Simulation summary

We ran DFT (r2SCAN) on CoZnAl2 (P42nm, no. 102) and found that its volume of the unit cell (Z = 4) is 241.4 Å³.

When triclinic CuWO4 (P-1) is calculated with HISS (remark: not the ground state), the volume of the unit cell (12 atoms) is 133.3 Å³.

We ran PET-OMat-S (machine-learned potential) on Pd5Ag2Sb (I4/mmm) and found that its volume of the unit cell is 264.5 Å³ and its number of atoms in the cell is 16.

When CoFe (Cmm2, no. 35) is calculated with DFT (PBEsol), the volume of the unit cell (12 atoms) is 130.3 Å³.

When wurtzite aluminum nitride (P63mc, no. 186) is calculated with MACE-MPA-0+D3(BJ) (machine-learned potential), the volume of the unit cell (Z = 2) is 41.67 Å³.

When Cd2GeSiP4 (I-4) is calculated with hybrid DFT (HSE06), the volume of the unit cell (16 atoms) is 349.6 Å³.

When TaAl (Pm-3m) is calculated with EAM (force field), the volume of the unit cell (2 atoms) is 36.20 Å³.

We ran mBEEF on L12 Pt3Al and found that its volume of the unit cell (4 atoms) is 56.44 Å³.